We ran PBEsol+DMFT on Sr2RhNiSi2 in P-4m2, #115 and found that its Sommerfeld coefficient γ is 11.628 mJ/(mol K²).
When AsO2 in Pnma, #62 is calculated with r²SCAN+rVV10, the phonon contribution to the entropy (T = 50 K) is 5.7 J/(mol K), the phonon contribution to the entropy (T = 100 K) is 17.7 J/(mol K), the phonon contribution to the entropy (T = 200 K) is 41.4 J/(mol K), the phonon contribution to the entropy (T = 298 K) is 60.6 J/(mol K), the phonon contribution to the entropy (T = 600 K) is 103.8 J/(mol K) and the phonon contribution to the entropy (T = 1000 K) is 139.5 J/(mol K).
We ran PBEsol+DMFT on Ti2Rh in I4/mmm, #139 and found that its Sommerfeld coefficient γ is 3.672 mJ/(mol K²). Experiment gives Ti2Rh (phase not stated) a Sommerfeld coefficient of 4.74 mJ/(mol K²) (low-temperature specific heat).
When Ti2NiRu in P4/mmm, #123 is calculated with DFT (r2SCAN), the hull distance is 40 meV per atom, the cohesive energy is 5.66 eV atom⁻¹, the density of states at the Fermi level is 0.50 per eV per atom, the band value of the electronic specific heat coefficient is 4.76 mJ/(mol K²) and the mass per unit volume is 7.61 g/cm3.
When L21 VRu2Si is calculated with PBEsol+DMFT (remark: not the ground state), the Sommerfeld coefficient γ is 15.024 mJ/(mol K²).
When TiV2Pt in Ama2 is calculated with DFT (r2SCAN), the hull distance is 7 meV per atom, the cohesive energy is 5.50 eV atom⁻¹, the density of states at the Fermi level is 0.61 per eV per atom, the band value of the electronic specific heat coefficient is 5.76 mJ/(mol K²), the mass per unit volume is 9.95 g/cm3 and the DFT+SOC formation energy is -0.581 eV atom⁻¹.
When YCoRh2C in P4/mmm, #123 is calculated with DFT (r2SCAN), the hull distance is 129 meV per atom, the cohesive energy is 5.81 eV atom⁻¹, the density of states at the Fermi level is 0.30 per eV per atom, the band value of the electronic specific heat coefficient is 3.55 mJ/(mol K²) and the mass per unit volume is 8.95 g/cm3.
We ran DFT-PBEsol on RbLiSe in P4/nmm and found that its absolute entropy at 298.15 K is 113.22 J/(mol K).
We ran DFT (r2SCAN) on BaGaH5 in P21, #4 and found that its phonon contribution to the entropy (T = 50 K) is 18.9 J/(mol K), its phonon contribution to the entropy (T = 100 K) is 46.9 J/(mol K), its phonon contribution to the entropy (T = 200 K) is 88.9 J/(mol K), its phonon contribution to the entropy (T = 298 K) is 121.8 J/(mol K), its phonon contribution to the entropy (T = 600 K) is 201.6 J/(mol K) and its phonon contribution to the entropy (T = 1000 K) is 275.1 J/(mol K).
We ran PBEsol+DMFT on the (100) surface of Ni8Sb in I4/mmm, #139 (film thickness 11.3 Å) and found that its Sommerfeld coefficient γ is 83.115 mJ/(mol K²).
When TaTiW2Co8 in P3m1, #156 is calculated with PBEsol+DMFT, the Sommerfeld coefficient γ is 48.78 mJ/(mol K²).
We ran DFT (r2SCAN) on Sr2PdAl2 in C2/c, #15 and found that its hull distance is 37 meV per atom, its cohesive energy is 3.47 eV atom⁻¹, its density of states at the Fermi level is 0.48 per eV per atom, its band value of the electronic specific heat coefficient is 5.70 mJ/(mol K²) and its mass per unit volume is 4.11 g/cm3.
When La4MgNi2 in Cc, #9 is calculated with DFT (r2SCAN), the hull distance is 71 meV per atom, the cohesive energy is 3.97 eV atom⁻¹, the density of states at the Fermi level is 0.94 per eV per atom, the band value of the electronic specific heat coefficient is 15.61 mJ/(mol K²) and the mass per unit volume is 6.00 g/cm3.
We ran r²SCAN+rVV10 on 4H-SnSe2 in P63mc and found that its Cv (T = 50 K) is 27.3 J/(mol K), its Cv (T = 100 K) is 53.7 J/(mol K), its Cv (T = 200 K) is 68.4 J/(mol K), its Cv (T = 298 K) is 71.7 J/(mol K), its Cv (T = 600 K) is 74.1 J/(mol K) and its Cv (T = 1000 K) is 74.4 J/(mol K). Experiment gives SnSe2 (P-3m1) a heat capacity of 76.7 J/(mol K) (298.15 K).
We ran PBEsol+DMFT on Ru2B3 in P63/mmc, #194 and found that its Sommerfeld coefficient γ is 2.525 mJ/(mol K²).
When Zr2IrPtCu2Al2 in P-4m2, #115 is calculated with DFT (r2SCAN), the hull distance is 67 meV per atom, the cohesive energy is 5.65 eV atom⁻¹, the density of states at the Fermi level is 0.54 per eV per atom, the band value of the electronic specific heat coefficient is 10.16 mJ/(mol K²), the mass per unit volume is 9.91 g/cm3 and the DFT+SOC formation energy is -0.745 eV atom⁻¹.
We ran DFT (r2SCAN) on Y2Pd3CuSn4 in P-4m2 and found that its hull distance is 52 meV per atom, its cohesive energy is 4.40 eV atom⁻¹, its density of states at the Fermi level is 0.42 per eV per atom, its band value of the electronic specific heat coefficient is 9.9 mJ/(mol K²), its mass per unit volume is 8.07 g/cm3 and its DFT+SOC formation energy is -0.648 eV atom⁻¹.
We ran r²SCAN+rVV10 on amorphous SnO2–Ga2O3–HfO2 (60 mol% SnO2, 17.6 mol% Ga2O3, 22.4 mol% HfO2) (remark: a learned potential made the glass) and found that its vibrational entropy at 300 K is 2.33 k_B per atom and its ZPVE is 69.4 meV per atom.
We ran PBEsol+DMFT on NbRhCoCu in F-43m, #216 and found that its Sommerfeld coefficient γ is 4.196 mJ/(mol K²).
When CrRh5Ir2 in I4/mmm, #139 is calculated with DFT (r2SCAN), the hull distance is 33 meV per atom, the cohesive energy is 5.69 eV atom⁻¹, the density of states at the Fermi level is 0.95 per eV per atom, the band value of the electronic specific heat coefficient is 18.00 mJ/(mol K²), the mass per unit volume is 14.33 g/cm3 and the DFT+SOC formation energy is -0.083 eV atom⁻¹.
When Mg2RuGa3 in R-3m, #166 is calculated with PBEsol+DMFT, the Sommerfeld coefficient γ is 4.794 mJ/(mol K²).
When BaPtZn in P63/mmc, #194 is calculated with DFT (r2SCAN), the hull distance is 0.0 meV per atom, the cohesive energy is 3.80 eV atom⁻¹, the density of states at the Fermi level is 0.39 per eV per atom, the band value of the electronic specific heat coefficient is 2.73 mJ/(mol K²), the mass per unit volume is 8.45 g/cm3 and the DFT+SOC formation energy is -0.703 eV atom⁻¹.
We ran DFT (r2SCAN) on Mg3MnPd4 in P4/mmm, #123 and found that its hull distance is 17 meV per atom, its cohesive energy is 3.75 eV atom⁻¹, its density of states at the Fermi level is 0.27 per eV per atom, its band value of the electronic specific heat coefficient is 5.20 mJ/(mol K²) and its mass per unit volume is 7.41 g/cm3.
When W5Ru3 in Cmmm, #65 is calculated with PBEsol+DMFT, the Sommerfeld coefficient γ is 10.888 mJ/(mol K²).
We ran DFT (r2SCAN) on KYP2O7 in P21/c and found that its Cv (T = 50 K) is 45 J/(mol K), its Cv (T = 100 K) is 92 J/(mol K), its Cv (T = 200 K) is 150 J/(mol K), its Cv (T = 298 K) is 185 J/(mol K), its Cv (T = 600 K) is 239 J/(mol K) and its Cv (T = 1000 K) is 260 J/(mol K).
We ran DFT (r2SCAN) on Ca3Ag4Al7 in C2/m, #12 and found that its hull distance is 35 meV per atom, its cohesive energy is 3.35 eV atom⁻¹, its density of states at the Fermi level is 0.36 per eV per atom, its band value of the electronic specific heat coefficient is 11.9 mJ/(mol K²) and its mass per unit volume is 4.39 g/cm3.
We ran DFT (r2SCAN) on RhGe13Si17P in P1, #1 and found that its hull distance is 76 meV per atom, its cohesive energy is 4.33 eV atom⁻¹, its density of states at the Fermi level is 0.02 per eV per atom, its band value of the electronic specific heat coefficient is 1.6 mJ/(mol K²) and its mass per unit volume is 3.86 g/cm3.
When Ba3NbP3O in Pnma, #62 is calculated with r²SCAN+rVV10, the phonon contribution to the entropy (T = 50 K) is 39.2 J/(mol K), the phonon contribution to the entropy (T = 100 K) is 104.0 J/(mol K), the phonon contribution to the entropy (T = 200 K) is 204.0 J/(mol K), the phonon contribution to the entropy (T = 298 K) is 273.6 J/(mol K), the phonon contribution to the entropy (T = 600 K) is 405.6 J/(mol K) and the phonon contribution to the entropy (T = 1000 K) is 505.6 J/(mol K).
When Ag3IrI2F6 in C2/m is calculated with DFT (r2SCAN), the hull distance is 0.0 meV per atom, the cohesive energy is 3.15 eV atom⁻¹, the density of states at the Fermi level is 0.14 per eV per atom, the band value of the electronic specific heat coefficient is 4.1 mJ/(mol K²), the mass per unit volume is 6.14 g/cm3 and the DFT+SOC formation energy is -1.199 eV atom⁻¹.
We ran PBEsol+DMFT on NiAs-type NbS and found that its Sommerfeld coefficient γ is 3.540 mJ/(mol K²).
When half-Heusler TiIrAs is calculated with DFT (r2SCAN), the lowest Γ-point phonon frequency excluding acoustic modes (imaginary reported as negative) is 201.4 cm-1, the mean linear thermal expansivity at 300 K is 6.503 ppm/°C, the Grüneisen γ(300 K) is 1.636, the C_p at 300 K is 69.45 J/(mol K) and the absolute entropy at 298.15 K is 87.36 J/(mol K).
We ran DFT (r2SCAN) on NaPO3NH3 in P63, #173 and found that its phonon contribution to the entropy (T = 50 K) is 6.3 J/(mol K), its phonon contribution to the entropy (T = 100 K) is 27.9 J/(mol K), its phonon contribution to the entropy (T = 200 K) is 74.7 J/(mol K), its phonon contribution to the entropy (T = 298 K) is 115.2 J/(mol K), its phonon contribution to the entropy (T = 600 K) is 209.7 J/(mol K) and its phonon contribution to the entropy (T = 1000 K) is 297.9 J/(mol K).